Calculated properties

| crystal | symmetry | functional | remark | electron effective mass [m₀] |
|---|---|---|---|---|
| Cs6BaF8 | Fm-3m | r²SCAN | - | 0.59 |
| CsCuSe | Cmcm, #63 | optPBE-vdW | - | 0.40 |
| LaCuSnS3 | Pnma, #62 | r²SCAN | - | 0.37 |
| BaNiZnCl6 | P312, #149 | TASK | doubtful | 6.39 |
| ordered In0.8Al0.2As0.2P0.8 | R3m, #160 | r²SCAN | - | 0.09 |
| CuGaSi2O6 | R3, #146 | TASK | - | 0.41 |
| Tl2Ag3(PO4)3 | C2/c, #15 | r²SCAN | - | 0.40 |
| YAgP2Se6 | P-31c, #163 | r2SCAN+rVV10 | - | 1.30 |
| Li3ClIBr | Cc | r²SCAN | - | 0.42 |
| ZnBeTe2 | Pmc21, #26 | r2SCAN+rVV10 | - | 0.33 |
| YAgS2 | C2, #5 | vdW-DF-cx | - | 0.48 |
| tin monoxide (SnO) | Pbcm, #57 | r2SCAN+rVV10 | - | 0.38 |